Calculated properties

formula, symmetry, system, experiment, method, result
La6PdSe5, C2/m, -, -, r2SCAN+rVV10, E_hull 20 meV per atom; cohesive energy (E_coh) 5.62 eV/atom; Fermi-level density of states 0.46 per eV per atom; band value of the electronic specific heat coefficient 13.1 mJ/(mol K²); density 6.56 g cm⁻³
Cu3Te4, C2/m, -, -, r2SCAN meta-GGA, E_hull 100 meV per atom; cohesive energy (E_coh) 2.94 eV/atom; Fermi-level density of states 0.52 per eV per atom; band value of the electronic specific heat coefficient 8.61 mJ/(mol K²); density 7.51 g cm⁻³; ΔE_f with SOC 0.023 eV/atom
La3Ni2Zn, P2_1/c, -, -, r2SCAN meta-GGA, E_hull 24 meV per atom; cohesive energy (E_coh) 4.03 eV/atom; Fermi-level density of states 0.74 per eV per atom; band value of the electronic specific heat coefficient 10.50 mJ/(mol K²); density 7.20 g cm⁻³
GaAlTeO6, P42nm, -, -, r2SCAN meta-GGA, vib. entropy (50 K) 3.6 J/(mol K); vib. entropy (100 K) 19.8 J/(mol K); vib. entropy (200 K) 72.0 J/(mol K); vib. entropy (298 K) 125.1 J/(mol K); vib. entropy (600 K) 251.1 J/(mol K); vib. entropy (1000 K) 358.2 J/(mol K)
L10 NiPt, -, "double counting: fixed, bands: pbesol, kelvin: 600", "Pt0.5Ni0.5 (alloy, disordered fcc, Fm-3m): band gap 0 eV (a metal, no gap), Sommerfeld coefficient 12.81 mJ/(mol K²) (polycrystal, disordered, low-temperature specific heat)", "PBEsol+DMFT at 600 K with a fixed double counting, paramagnetic", theoretical paramagnetic-phase band gap from dynamical mean-field theory 0.0 eV; DMFT mass enhancement 1/Z 1.55; DMFT Sommerfeld coefficient C_el/T per formula unit 13.7 mJ/(mol K²); largest PM-state long-lived site magnetic moment along one axis calculated with DMFT 0.31 μ_B; largest instantaneous local magnetic moment along one axis from DMFT 1.07 μ_B
VRuPtAu, Pmmm, (100) in-plane biaxial strain of -3%, -, PBEsol+DMFT, electronic specific heat coefficient 21.044 mJ/(mol K²)
TaRh2Ir8, C2/m, -, -, r2SCAN meta-GGA, E_hull 58 meV per atom; cohesive energy (E_coh) 7.12 eV/atom; Fermi-level density of states 0.89 per eV per atom; band value of the electronic specific heat coefficient 23.1 mJ/(mol K²); density 20.2 g cm⁻³; ΔE_f with SOC -0.237 eV/atom
Zn4MnOS4, Cm, -, -, r2SCAN meta-GGA, constant-volume heat capacity at 50 K 57 J/(mol K); constant-volume heat capacity at 100 K 122 J/(mol K); constant-volume heat capacity at 200 K 195 J/(mol K); constant-volume heat capacity at 298 K 222 J/(mol K); constant-volume heat capacity at 600 K 242 J/(mol K); constant-volume heat capacity at 1000 K 247 J/(mol K)
MgIr4Zn2Sn, P4/mmm, -, -, r2SCAN meta-GGA, E_hull 31 meV per atom; cohesive energy (E_coh) 4.83 eV/atom; Fermi-level density of states 0.23 per eV per atom; band value of the electronic specific heat coefficient 4.40 mJ/(mol K²); density 14.81 g cm⁻³; ΔE_f with SOC -0.250 eV/atom
VW5Mo4, P4/mmm, -, -, r2SCAN meta-GGA, E_hull 14 meV per atom; cohesive energy (E_coh) 6.74 eV/atom; Fermi-level density of states 0.45 per eV per atom; band value of the electronic specific heat coefficient 10.6 mJ/(mol K²); density 14.5 g cm⁻³; ΔE_f with SOC -0.030 eV/atom
Ca2Rh3Au, R-3m, -, -, r2SCAN meta-GGA, E_hull 1 meV per atom; cohesive energy (E_coh) 4.51 eV/atom; Fermi-level density of states 0.59 per eV per atom; band value of the electronic specific heat coefficient 8.28 mJ/(mol K²); density 8.83 g cm⁻³; ΔE_f with SOC -0.536 eV/atom
Ti3MoAl2, P4/mmm, external pressure of 8 GPa, -, PBEsol+DMFT, electronic specific heat coefficient 9.924 mJ/(mol K²)